DFT-PBEsol gives NbPd in P4/nmm a cell volume of 64.69 Å³ and a number of formula units Z of 2.
DFT-r2SCAN gives Ti$_2$CS MAX phase a volume of the conventional unit cell of 99.68 Å³ and a number of atoms in the cell of 8.